Simulation summary

r2SCAN+rVV10 predicts that a-B0.7Si0.22Na0.08O1.53 (remark: a learned potential made the glass; this method failed its lab check; its conductivities tend to be low) has a thermal conductivity (Allen-Feldman, 300 K) of 0.656 W/mK and a thermal diffusivity a (T = 300 K) of 0.368 mm²/s. r2SCAN+rVV10 gives a-Al0.62Y0.15Zr0.13La0.1O1.56 (remark: a learned potential made the glass; this method failed its lab check; its conductivities tend to be low) a thermal conductivity (Allen-Feldman, 300 K) of 0.976 W/mK and a thermal diffusivity a (T = 300 K) of 0.426 mm²/s.